DFT results

We ran r2SCAN+rVV10 on amorphous Si72Ca18B10 oxynitride with 67% N (remark: a learned potential made the glass) and found that its avg. bond length is 1.907 Å and its formation energy is -1.724 eV atom⁻¹.
We ran r2SCAN with HSE06 band edges on interstitial H in Sr3Al2P4 (space group C2/c) (in the growth that favours it most) and found that its defect formation energy of the +1 charge state for E$_F$ at the valence band edge is 0.32 eV and its defect formation energy of the -1 charge state for E$_F$ at the valence band edge is 3.06 eV.
We ran DFT (r2SCAN) on AgFeSnSe$_4$ (space group Imma) (+2% isotropic strain within the (001) plane) and found that its electronic density of states near the Fermi level (within about 0.4 eV) is 0.272 states/eV per atom, its spin polarization near E$_F$ is -34.33 % and its largest atomic spin magnetic moment is 1.221 Bohr magnetons.
We ran DFT (r2SCAN) on LaAuSi2 (space group Cmcm) and found that its mean Bader basin volume V$_{Bader}$ of La is 22.1 Å^3, its mean Bader basin volume V$_{Bader}$ of Au is 24.0 Å^3 and its mean Bader basin volume V$_{Bader}$ of Si is 18.3 Å^3.
We ran r2SCAN+rVV10 on KHgSbS$_3$ (space group C2/c) and found that its elastic stiffness C44 is 10.6 GPa, its elastic stiffness C55 is 12.7 GPa, its elastic stiffness C66 is 18.0 GPa, its elastic stiffness C15 is 0.1 GPa, its elastic stiffness C25 is -0.1 GPa and its elastic stiffness C35 is -0.9 GPa.
When positive charge carriers (holes) in strontium metatantalate (space group P4/mmm) is calculated with r2SCAN with spin–orbit coupling, the largest ratio of power factor to scattering time at room temperature is 25 ×10¹⁰ W/(m K² s), the largest ratio of power factor to scattering time at 600 K is 50 ×10¹⁰ W/(m K² s) and the largest ratio of power factor to scattering time at 900 K is 66 ×10¹⁰ W/(m K² s).
When FeGa2Te4 (space group P-42m) is calculated with WC (remark: not the ground state), the electronic density of states near the Fermi level (within about 0.2 eV) is 0.349 states/eV per atom, the spin polarization near E$_F$ is -72.93 % and the largest atomic spin magnetic moment is 3.055 Bohr magnetons.
We ran r2SCAN+D3(BJ) on GeH3BCl5PPb (space group P21/m) (at 1 GPa) and found that its m$_e$* is 1.06 m0.